DFT results

| Formula | Space group | Case | Method | Median mean free path of heat-carrying phonons [nm] | Median heat-carrier speed [km/s] | τ_median of heat-conducting phonons [ps] |
|---|---|---|---|---|---|---|
| PdS2 | C2/m | at 300 K | r2SCAN+rVV10 | 43 | 2.6 | 13 |
| C15 NbCr2 | Fd-3m | at 600 K | r²SCAN | 22 | 2.8 | 8.6 |
| Y3InS6 | Pnnm | at 300 K | r²SCAN | 7.6 | 2.2 | 3.5 |
| AlCrSbO6 | P42nm | at 300 K | r2SCAN+U | 62 | 4.2 | 12 |
| Ba2MgGa2As4 | C2/m | at 300 K | r2SCAN+rVV10 | 15 | 2.0 | 6.6 |
| K2LiTiAs2 | Ibam | at 600 K | r2SCAN+rVV10 | 11 | 2.3 | 4.8 |
| La3Si2O8Cl | C2/c | at 600 K | r²SCAN | 2.0 | 2.2 | 1.1 |
| foordite (SnNb2O6) | - | at 300 K | r²SCAN | 8.9 | 2.7 | 3.9 |
| CaTaO2N | Pmc21 | at 300 K | r²SCAN | 19 | 3.1 | 6.1 |
| SrZnPdF6 | P312 | at 300 K | r²SCAN | 17 | 2.2 | 7.8 |
| LiSrAlF6 (LiSAF) | - | at 300 K | r²SCAN | 17 | 3.5 | 4.6 |
| MnCu7 | Fm-3m | at 300 K | r²SCAN | 6.8 | 2.3 | 3.2 |
| ZnGa2Se2S2 | C2 | at 300 K | r²SCAN | 140 | 2.4 | 51 |
| DyWO4Cl | C2/m | at 300 K | r²SCAN | 12 | 2.3 | 4.8 |
| Ba2MnIrO6 | Fm-3m | at 300 K | r2SCAN+U | 12 | 2.7 | 5.0 |
| CoGeF6 | R-3 | at 600 K | r2SCAN+U | 9.5 | 3.1 | 2.9 |
| AlOCl | Pmmn | at 300 K | r2SCAN+rVV10 | 99 | 4.6 | 23 |
| Ba2AgAs | Fm-3m | at 300 K | r2SCAN+rVV10 | 5.0 | 1.4 | 4.5 |
| Lu3ScO6 | R-3 | at 300 K | r²SCAN | 140 | 2.9 | 43 |
| ordered Sr0.5Ca0.5F2 | R-3m | at 300 K | r²SCAN | 16 | 3.0 | 4.7 |
| Gd2Cl3 | C2/m | at 300 K | r2SCAN+rVV10 | 32 | 1.7 | 17 |
| ThTi2O6 | C2/m | at 300 K | r²SCAN | 25 | 2.9 | 9.7 |
| NiGeSe3 | C2/m | at 300 K | r2SCAN+rVV10 | 38 | 2.4 | 14 |
| Ta3Al2C | P4132 | at 600 K | r²SCAN | 47 | 3.1 | 15 |